{"formula": "Pb3CsCl7", "sg": "#12", "xc": "r²SCAN+rVV10", "distance to the next valence band [eV]": 0.00}
{"formula": "SrGa2Te2Se2", "sg": "Cccm", "xc": "r²SCAN+rVV10", "distance to the next valence band [eV]": 0.15}
{"formula": "Cu2SrCs2H6", "sg": "#166", "xc": "r²SCAN", "distance to the next valence band [eV]": 0.00}
{"formula": "Cr2SrO7", "sg": "#137", "xc": "r²SCAN", "distance to the next valence band [eV]": 0.00}
{"formula": "SnYF7", "sg": "#14", "xc": "r²SCAN", "distance to the next valence band [eV]": 0.00}
{"formula": "CaK6I8", "sg": "#225", "xc": "r²SCAN+rVV10", "distance to the next valence band [eV]": 0.00}
{"formula": "Na3InP2O8", "sg": "#14", "xc": "r²SCAN", "distance to the next valence band [eV]": 0.00}
{"formula": "Sr3O5C", "sg": "#140", "xc": "r²SCAN", "distance to the next valence band [eV]": 0.07}